DFT results

Ga2AlTe3 (C2/m), at 600 K / r2SCAN+rVV10 / intragrain lattice thermal conductivity along a for a grain size of 100 nm 0.62 W/(m K) / lattice thermal conductivity along the b axis within a single 100 nm grain 3.4 W/(m K) / intragranular κ$_{lat}$ along the c axis (grain size 100 nm) 0.83 W/(m K)
TlNaFr$_2$I$_6$ (Fm-3m, #225) / r2SCAN+rVV10 / electron density-of-states effective mass 0.17 m_0 / N$_C$ (300 K) 1.7e+18 cm^-3 / energy difference between the first and second conduction bands 4.13 eV / effective mass of holes 1.4 m_0 / m$_{dh}$* 5.4 m_0 / valence band effective density of states N$_v$ at 300 K 3.2e+20 cm^-3
Al$_3$Ga$_3$InSb$_7$ (P1, #1), neutral O$_{i}$ defect, 28-atom supercell / HISS / theoretical max. energy gap near E$_F$ 1.355 eV / theoretical E$_{LUMO}$ − E$_{HOMO}$ 1.355 eV
MgAl2GeO6 (P21/c) / r2SCAN meta-GGA / G-modulus 92 GPa / elastic modulus 233 GPa
CuAg$_2$SbS$_4$ (I-42m, #121) / r2SCAN meta-GGA / per-atom electron population of the occupied Ag(4d) states 9.8 / DOS-weighted average of E − E$_F$ over occupied Ag 4d states -3.60 eV / per-atom electron population of the occupied Cu(3d) states 9.7 / DOS-weighted average of E − E$_F$ over occupied Cu 3d states -1.93 eV / per-atom electron population of the occupied Sb(5s) states 1.5 / DOS-weighted average of E − E$_F$ over occupied Sb 5s states -11.23 eV
PtK$_2$TeS (Imm2, #44) / r2SCAN meta-GGA / non-SOC r2SCAN band gap 1.25 eV
TlLiCs$_2$Br$_6$ (Fm-3m, #225) / r2SCAN+rVV10 / nearest-neighbour Li–Br distance 2.71 Å / nearest-neighbour Tl–Br distance 2.75 Å / nearest-neighbour Cs–Br distance 3.86 Å
InGaZnO4 (P2/m), Ga on Zn's site next to W on In's site, an ordered alloy / HSE06 hybrid DFT (remark: Ga_Zn–W_In(+4) may not be converged; shallow levels aren't counted) / maximum stable charge 4 e
hexagonal antiperovskite BiBa$_3$N / r2SCAN + SOC (remark: The undoped crystal's own electrons and holes change the coefficient by 10 μV/K or more up to 10¹⁸ per cm³ at 900 K, and the second set's often at heavier doping and lower temperature too. Those values hang on the gap, and on giving electrons and holes the same relaxation time. r2SCAN usually makes a gap too narrow. HSE06 gives these bands a gap of 0.99 eV) / intrinsic carrier conc. (T = 600 K) 1.8e+16 cm^-3 / intrinsic carrier conc. (T = 900 K) 5.4e+17 cm^-3
Ga$_2$BaGe$_2$ (P-3m1, #164) / r2SCAN meta-GGA / reflectance trough wavelength 620 nm / dip reflectivity R$_{dip}$ 42 %
Hf$_2$Se$_3$Te (Pm, #6), neutral Se$_{Te}$ defect, vs. pure elements, 24 atoms/cell / r2SCAN+D3(BJ) / E$_{form}$ -0.9 eV
FeAgRb$_2$F$_6$ (Fm-3m, #225) / GGA-PBEsol (remark: not the ground state) / maximum local spin moment 4.073 Bohr magnetons